DFT results

monoclinic LuNbO$_4$ (P2$_1$) by DFT (PBE) → volume of the conventional unit cell (Z = 2) 143.8 Å³
hexagonal YTi$_{36}$Si$_{17}$N$_{18}$ (P$\bar{6}$m2) by DFT (r2SCAN) → cell volume V (Z = 1) 893.5 Å³